SnSe, doped with 10^20.15 cm⁻³ Na, grown at 700 °C with anion share 1 was studied in VASP (PBEsol with hybrid band edges) (remark: in holes, at the solubility limit), where its log10 of the doping limit per cm³ equals 20.44.
Within our DFT code (r2SCAN), CuGaSe2:Be ([Be] = 10^16 cm⁻³, growth temperature 950 °C, anion share 0.5, Cu share 1) (remark: in holes, at the solubility limit) is found to have a log10 of the doping limit per cm³ of 20.99.
GaAs co-doped with 10^19.3 cm⁻³ Zn and 10^17.3 cm⁻³ S and grown at 1000 °C with an anion share of 0.68 was studied in our DFT code (r2SCAN) (remark: in holes, at the solubility limit), where its log10 of the doping limit per cm³ equals 20.82.